{"compound": "Ni21Zn2B20 (nickel zinc boride)", "space_group": "I4/mmm", "method": "r2SCAN", "G-modulus [GPa]": 102, "E [GPa]": 270, "Poisson's ratio σ": 0.32, "volumetric mass density [g/cm3]": 7.28, "bulk modulus of elasticity [GPa]": 255, "A^U": 0.09}
{"compound": "Fe3Co2 intermetallic", "space_group": "I4/mmm", "method": "r2SCAN", "C_abs/V of a small sphere in water (400–700 nm) [μm²/μm³]": 14, "C_abs/V of a small sphere in water (700–1350 nm) [μm²/μm³]": 6.0}
{"compound": "MgMo3S4 (magnesium molybdenum sulfide)", "space_group": "P-1", "method": "r2SCAN", "average volume of magnesium atoms by Bader partitioning [Å³]": 6.0, "average volume of molybdenum atoms by Bader partitioning [Å³]": 13.4, "average volume of sulfur atoms by Bader partitioning [Å³]": 24.0}
{"compound": "Ba2SrAu intermetallic", "space_group": "Cmcm", "method": "r2SCAN", "Vzz at the Sr nucleus [×10²¹ V/m²]": 3.80, "absolute value of eQV_zz/h at the strontium nucleus [MHz]": 28.0, "maximum strontium nuclear quadrupole resonance (NQR) frequency [MHz]": 4.61}
{"compound": "Eu2YbCoC4 (europium ytterbium cobalt carbide)", "space_group": "C2/m", "method": "r2SCAN", "magnetic moment [μ_B/atom]": 0.00}
{"compound": "Pd3In2", "space_group": "Fddd", "method": "SevenNet-l3i5 (machine-learned potential)", "remark": "without LO-TO splitting", "top zone-centre optical mode [cm-1]": 211}
{"compound": "orthorhombic BaZn2As2", "system": "aluminum substitutional on zinc (Al_Zn), site 4c at 0.05 0.25 0.62, in the growth that favours it most", "method": "r2SCAN with HSE06 band edges", "remark": "further charges may be stable", "defect formation energy with EF halfway between the VBM and CBM [eV]": 0.26}
{"compound": "Pd2Pt intermetallic", "space_group": "P-3m1", "method": "r2SCAN with spin–orbit coupling", "spin contribution to the magnetization [T]": 0.28}
{"compound": "Cs2Fe2Br7 (cesium iron bromide)", "space_group": "Cm", "method": "HSE06", "computed energy gap [eV]": 2.12}
{"compound": "Rb3VS4", "space_group": "Pnma", "method": "r2SCAN+rVV10", "dNN(V–S) [Å]": 2.14, "dNN(Rb–S) [Å]": 3.26}
{"compound": "Ca2Pt4AlGe3", "space_group": "P-4m2", "method": "r2SCAN", "DOS(EF) (with SOC) [per eV per atom]": 0.55}
{"compound": "hexagonal HfB2 (0001)/hexagonal Mg (0001) junction", "method": "r2SCAN+rVV10", "work of separation (WoS) [J/m2]": 4.20, "closest atomic contact across the interface [Å]": 2.49, "junction contact potential [eV]": 2.36}
{"compound": "CaCu2O4", "space_group": "I41/a", "method": "r2SCAN with spin–orbit coupling", "remark": "The undoped crystal's own electrons and holes change the coefficient by 10 μV/K or more up to 10¹⁸ per cm³ at 600 K and up to 10¹⁹ at 900 K, and the second set's often at heavier doping and lower temperature too. Those values, of which some even have their sign reversed, hang on the gap, and on giving electrons and holes the same relaxation time. r2SCAN usually makes a gap too narrow; The holes are so heavy that they may hop rather than move in bands, which the calculation assumes", "intrinsic S at 600 K [μV/K]": -452, "intrinsic S at 900 K [μV/K]": -335}
{"compound": "Bi substituting for Si at the Ti5Si3(0001)/Si(111) interface", "system": "0.65×10¹⁴ per cm²", "method": "r2SCAN", "remark": "a nearly equal site gives another shift; an idealized interface; this method failed its lab check", "ΔSBH for electrons (doped − undoped) [eV]": -0.07}
{"compound": "Mg4InPTe4", "space_group": "Cmc21", "system": "start: r²SCAN", "method": "GW (G0W0@r2SCAN)", "computed energy gap [eV]": 3.31}
{"compound": "LaCo4B4 (lanthanum cobalt boride)", "space_group": "P42/n", "system": "(100) surface plane, terminated by half a plane of La, with Co beneath", "method": "r2SCAN", "vertical relaxation of surface lanthanum (negative towards the centre of the slab) [Å]": -0.10}
{"compound": "Ra2NiWO6 (radium nickel tungsten oxide)", "space_group": "Fm-3m", "method": "r2SCAN+U", "largest local spin moment inside an integration sphere [Bohr magnetons]": 1.74}
{"compound": "Sr2BiGaSe5 (strontium bismuth gallium selenide)", "space_group": "Cmc21", "method": "r2SCAN+rVV10", "average phonon frequency of the Sr atoms [cm-1]": 104, "average phonon frequency of the Bi atoms [cm-1]": 82, "average phonon frequency of the Ga atoms [cm-1]": 171, "average phonon frequency of the Se atoms [cm-1]": 130}
{"compound": "Nb3S4", "space_group": "P63/m", "system": "at 600 K", "method": "r2SCAN", "median speed of the phonons responsible for heat conduction along the hardest heat-flow direction [km s⁻¹]": 2.1, "median τph (heat carriers, lowest-κ direction) [ps]": 9.5}
{"compound": "B2 HoRh (110)/orthorhombic YCuS2 (100) junction", "method": "r2SCAN+rVV10", "closest atomic contact across the interface [Å]": 2.42, "interface dipole potential [eV]": -0.40}
{"compound": "Mg3Y3PdGa2 intermetallic", "space_group": "P31m", "system": "neutral gallium-on-magnesium antisite defect (Ga_Mg), 27-atom cell", "method": "r2SCAN", "average outward movement of the atoms coordinating the defect site [Å]": -0.040, "maximum change in position of a host atom [Å]": 0.109}
{"compound": "ordered BaZr0.5Ti0.5O3", "space_group": "Fm-3m", "system": "hydrogen at an interstitial site (H_i)", "method": "r2SCAN with HSE06 band edges", "remark": "further charges may be stable", "ZPL (h⁺ capture at q = 0) [eV]": 3.70, "reorganisation energy λ for hole capture by a centre of charge 0 [eV]": 0.75, "average phonon energy for hole capture in charge state 0 [meV]": 86, "lower bound on the electron–phonon coupling strength (Huang–Rhys S) for hole capture at defect charge 0": 8.7, "classical NMP hole-capture barrier (initial charge state 0) [eV]": 2.88, "emission maximum assuming radiative hole capture by a center of charge 0 [eV]": 2.95}
{"compound": "Na6MnF12", "space_group": "P-1", "method": "r2SCAN+U", "spin splitting between the valence band edges [eV]": 0.10}
{"compound": "CaY3", "space_group": "P-6m2", "method": "r2SCAN", "remark": "doubtful", "intrinsic resistivity at 300 K [uOhm cm]": 227.5}
{"compound": "CaAg3B", "space_group": "P-6m2", "method": "PBEsol", "lowest zone-centre optic mode frequency (negative when imaginary) [cm-1]": 61.29}
{"compound": "Zr2CuP2 (zirconium copper phosphide)", "space_group": "P63/mmc", "method": "HSE06", "mean atomic volume [A^3/atom]": 16.3}
{"compound": "Ti2Ni9Ge (titanium nickel germanide)", "space_group": "P4/mmm", "method": "r2SCAN", "elastic stiffness C11 [GPa]": 312, "elastic stiffness C12 [GPa]": 163, "elastic stiffness C13 [GPa]": 167, "elastic stiffness C33 [GPa]": 307, "elastic stiffness C44 [GPa]": 137, "elastic stiffness C66 [GPa]": 133}
{"compound": "ordered Sc0.875Al0.125N", "space_group": "Cmmm", "method": "r2SCAN", "lowest zone-centre optic mode frequency (negative when imaginary) [cm-1]": 172.9, "lattice thermal conductivity (κxx + κyy + κzz)/3 at 300 K [W/m·K]": 14.60, "κl,avg (300 K, no isotope scattering) [W/m·K]": 14.61}
{"compound": "pyrite-type PdN2", "system": "holes in the valence band", "method": "HSE06 with spin–orbit coupling", "(PF/τ)_max (300 K) [×10¹⁰ W/(m K² s)]": 130, "(PF/τ)_max (600 K) [×10¹⁰ W/(m K² s)]": 340, "(PF/τ)_max (900 K) [×10¹⁰ W/(m K² s)]": 460}
{"compound": "Fm-3m NaF(100) on P21/m Zn3Mo2O9(101), fit 2", "method": "r2SCAN+rVV10 with HSE06 band edges", "valence band offset (film relative to the substrate) [eV]": -1.47, "conduction band offset (film relative to the substrate) [eV]": 2.96}
{"compound": "Fe2RuPt9", "space_group": "P4/mmm", "method": "r2SCAN", "average volume of iron atoms by Bader partitioning [Å³]": 9.5, "average volume of ruthenium atoms by Bader partitioning [Å³]": 13.3, "average volume of platinum atoms by Bader partitioning [Å³]": 16.1}
{"compound": "TiCo4Cu intermetallic", "space_group": "F-43m", "method": "r2SCAN", "remark": "doubtful", "DOS within ~0.2 eV of EF [states/eV per atom]": 0.935, "spin polarization near EF [%]": -55.15, "largest local magnetic moment (spin contribution) [Bohr magnetons]": 1.783}